[r2SCAN+rVV10] KLiMgS2 (space group I-4m2): unit cell volume (10 atoms) = 218.0 Å³, volume per atom = 21.80 Å³
[MS2] Ta2Nb3N5 (space group R-3m): unit cell volume (hexagonal axes) = 318.4 Å³, number of formula units Z = 3
[PET-OMat-S (machine-learned potential)] TiNbRu2 (space group P4/mmm): unit cell volume = 61.27 Å³, number of formula units Z = 1
[GGA-PBEsol] Ge2ZnO3 (space group C2/m): unit cell volume (Z = 4) = 326.5 Å³
[MACE-MPA-0 (machine-learned potential)] perovskite SrTaNO2 (space group I4/mcm): unit cell volume = 267.3 Å³, number of atoms in the cell = 20, volume per atom = 13.36 Å³
[MACE-MPA-0 (machine-learned potential)] Zr3NbO8 (space group Pmm2): unit cell volume (Z = 1) = 137.9 Å³
[r²SCAN] Ti3MnRh2Si3 (space group Amm2): unit cell volume = 254.3 Å³, number of formula units Z = 2
[r²SCAN] Zr2CdO (space group P6_3/mmc): unit cell volume (Z = 2) = 139.0 Å³
[GGA-PBE] tetragonal La2CoO4 (space group I4/mmm): unit cell volume = 188.9 Å³, number of atoms in the cell = 14
[r2SCAN+rVV10] Y2ZnS4 (space group Fd-3m): unit cell volume (Z = 8) = 1308 Å³
[HSE] CsKF2 (space group R-3m): unit cell volume (hexagonal axes) = 280.9 Å³, number of formula units Z = 3
[SCAN] LiVPtZn (space group F-43m): unit cell volume (16 atoms) = 207.7 Å³, volume per atom = 12.98 Å³
[r²SCAN] Th2Cu2Sn (space group Cmmm): unit cell volume = 229.4 Å³, number of formula units Z = 2, volume per atom = 22.94 Å³
[r2SCAN+D3(BJ)] InGaSSe (space group R3m): unit cell volume (hexagonal axes) = 606.5 Å³, number of formula units Z = 6
[r²SCAN] HfTiIr4Zn2 (space group I-4m2): unit cell volume = 474.7 Å³, number of formula units Z = 4, volume per atom = 14.83 Å³
[GGA-PBEsol] Sc2Co3Ga (space group R-3m): unit cell volume (hexagonal axes) = 245.1 Å³, number of formula units Z = 3
[r2SCAN+D4] WMo2Se4S2 (space group P3m1): unit cell volume = 179.0 Å³, number of atoms in the cell = 9, volume per atom = 19.89 Å³
[r²SCAN] Hf2NbN3 (space group Cmcm): unit cell volume = 270.4 Å³, number of formula units Z = 4
[SOGGA] Ti2CoAl3 (space group P4/mmm): unit cell volume (6 atoms) = 85.12 Å³, volume per atom = 14.19 Å³
[r2SCANh] Pt35GeS36 (space group Pmm2): unit cell volume (Z = 1) = 1341 Å³, volume per atom = 18.63 Å³
[SevenNet-l3i5 (machine-learned potential)] Fe5PtPd3Ni (space group P4mm): unit cell volume = 135.8 Å³, number of atoms in the cell = 10
[LAK] Sn (space group Pm-3m): unit cell volume = 31.70 Å³, number of atoms in the cell = 1
[GGA-PBEsol] Sr2HfPbO6 (space group P4/mmm): unit cell volume (Z = 1) = 143.7 Å³
[r²SCAN] In2RuTaO8 (space group P2/c): unit cell volume = 285.1 Å³, number of formula units Z = 2
[GGA-PBEsol] Mg2Sn2Se3Te (space group Cm): unit cell volume = 397.0 Å³, number of formula units Z = 2, volume per atom = 24.81 Å³
[PET-OMat-S (machine-learned potential)] Sc3Ru2Zn (space group P4/mmm): unit cell volume = 104.9 Å³, number of formula units Z = 1, volume per atom = 17.49 Å³
[r²SCAN] Mg(OH)F (space group P2_12_12_1): unit cell volume (16 atoms) = 139.0 Å³
[MACE-MPA-0 (machine-learned potential)] Ta2NbW2Mo (space group I4mm): unit cell volume (24 atoms) = 408.6 Å³
[r2SCAN+rVV10] KGaZrBr6 (space group P-31c): unit cell volume (Z = 2) = 621.0 Å³
[optPBE-vdW] La2In2TeSe3 (space group Pm): unit cell volume (8 atoms) = 228.3 Å³
[HSEsol] TiGe (space group Immm): unit cell volume = 274.2 Å³, number of atoms in the cell = 16
[r2SCAN+rVV10] C10H22O2Sn (space group P-1): unit cell volume = 590.8 Å³, number of formula units Z = 2, volume per atom = 8.440 Å³